Computed values

With hybrid DFT (HSE06), we obtain for AgBiS₂ in R3m, no. 160 a cell volume V (hexagonal axes) of 330.4 Å³ and a number of atoms in the cell of 12. With DFT-LDA, we obtain for NbAu₂ in I4/mmm, no. 139 a conventional cell volume of 100.0 Å³ and a number of atoms in the cell of 6. With r2SCAN+rVV10, we obtain for α-Zn2V2O7 in C2/c a unit-cell volume (Z = 4) of 564.4 Å³. Calculations on face-centered cubic Pt with rSCAN yield a conventional cell volume (4 atoms) of 61.34 Å³. Calculations on Co₃Fe in P4/mmm, no. 123 with MACE-MPA-0 (machine-learned potential) (remark: not the ground state) yield a conventional cell volume (8 atoms) of 90.46 Å³ and a volume per atom of 11.31 Å³. Calculations on Cu₁₆Ga₁₅WSe₂₄S₈ in P1, no. 1 with DFT (r2SCAN) yield a unit cell volume (64 atoms) of 1344 Å³ and a volume per atom of 21.00 Å³. Calculations on Y2TaNbN4O2 in C2 with vdW-DF2 yield a cell volume of 266.5 Å³, a number of atoms in the cell of 20 and a volume per atom of 13.33 Å³. Calculations on Ag₈In₂Ga₃ in P2/m, no. 10 with DFT (r2SCAN) yield a volume of the conventional unit cell of 239.7 Å³, a number of formula units Z of 1 and a volume per atom of 18.44 Å³. With TPSS, we obtain for Li5InO4 in P2/m a cell volume of 93.33 Å³, a number of formula units Z of 1 and a volume per atom of 9.333 Å³. Calculations on VSn₂TaTe₅Se₃ in Pm, no. 6 with rev-vdW-DF2 yield a volume of the conventional unit cell (Z = 1) of 328.0 Å³. Calculations on NaAgZnSnS₄ in I-4, no. 82 with BLYP yield a cell volume V of 421.8 Å³, a number of formula units Z of 2 and a volume per atom of 26.36 Å³. With r2SCAN+U, we obtain for CuMn₂Ti₃(PO₄)₆ in P1, no. 1 a cell volume (Z = 1) of 443.9 Å³ and a volume per atom of 12.33 Å³. Calculations on ScIn₂YN₄ in R3m, no. 160 with mBEEF yield a conventional cell volume (hexagonal axes, Z = 3) of 308.4 Å³ and a volume per atom of 12.85 Å³. With HSEsol, we obtain for La₄OsBrCl₃ in P-1, no. 2 a cell volume of 556.9 Å³ and a number of atoms in the cell of 18. Calculations on SiC in P3m1, no. 156 with PET-OMat-S (machine-learned potential) yield a volume of the conventional unit cell of 104.9 Å³ and a number of atoms in the cell of 10. Calculations on Gd2PtAl4Si2 in I4/mmm with DFT (PBEsol) yield a cell volume of 337.0 Å³ and a number of atoms in the cell of 18.